DFT results

Li2NbV4Mo7N16 (Amm2), double counting: following, bands: r2scan, kelvin: 600 by r²SCAN+DMFT at 600 K => smaller of the magnetic-ion shares of the valence and conduction band edge states in DMFT, taken as 0 when no gap exists or a wide band sets it 0.00 %
CoPd3Cu4 (Im-3m), double counting: fixed, bands: r2scan, kelvin: 600 by r²SCAN+DMFT at 600 K with a fixed double counting => smaller of the magnetic-ion shares of the valence and conduction band edge states in DMFT, taken as 0 when no gap exists or a wide band sets it 0.00 %
ScTi2VRu8Ge3As (P4/mmm), u: 5.2, double counting: fixed, bands: r2scan, kelvin: 600 by r²SCAN+DMFT at 600 K with U = 5.2 eV and a fixed double counting => smaller of the magnetic-ion shares of the valence and conduction band edge states in DMFT, taken as 0 when no gap exists or a wide band sets it 0.00 %
GaRuO4 (P21/c) by r²SCAN+DMFT at 600 K => smaller of the magnetic-ion shares of the valence and conduction band edge states in DMFT, taken as 0 when no gap exists or a wide band sets it 0.00 %
Co2Pd3 (I4/mmm), u: 6.3, double counting: fixed, kelvin: 600 by PBEsol+DMFT at 600 K with U = 6.3 eV and a fixed double counting => smaller of the magnetic-ion shares of the valence and conduction band edge states in DMFT, taken as 0 when no gap exists or a wide band sets it 0.00 %
Sr9LaNi5O20 (I4), double counting: following, kelvin: 600 by r²SCAN+DMFT at 600 K => smaller of the magnetic-ion shares of the valence and conduction band edge states in DMFT, taken as 0 when no gap exists or a wide band sets it 0.00 %
γ′-Ni3Al, double counting: fixed, kelvin: 600 by PBEsol+DMFT at 600 K with a fixed double counting => smaller of the magnetic-ion shares of the valence and conduction band edge states in DMFT, taken as 0 when no gap exists or a wide band sets it 0.00 %
full-Heusler Co2CrGe, u: 6.1, j: 0.35, double counting: fixed, bands: pbesol, kelvin: 600 by PBEsol+DMFT at 600 K with U = 6.1 eV, J = 0.35 eV and a fixed double counting => smaller of the magnetic-ion shares of the valence and conduction band edge states in DMFT, taken as 0 when no gap exists or a wide band sets it 0.00 %